First-principles data

Formula & Space group & Theory & Result \\
\hline
germanium tetrafluoride (GeF$_{4}$) & C2/c, No. 15 & vdW-DF-cx & unit cell volume (20 atoms) 306.9 Å³ \\
MoW$_{2}$N$_{3}$ & R32, No. 155 & hybrid DFT (HSE06) & volume of the conventional unit cell (hexagonal axes) 179.5 Å³; number of formula units Z 3 \\
K5AuAsP & P63mc & revPBE & volume of the conventional unit cell (Z = 2) 577.7 Å³ \\
Hf$_{2}$TiC$_{3}$ & P$\bar{3}$m1, No. 164 & PET-MAD-S 1.6 (machine-learned potential) & volume of the unit cell 70.53 Å³; number of atoms in the cell 6 \\